First-principles data

Compound; Space group; Method; Total magnetization per formula unit [Bohr magnetons]
Rb3CuTiSe4; P2/c; r2SCAN meta-GGA; 0.00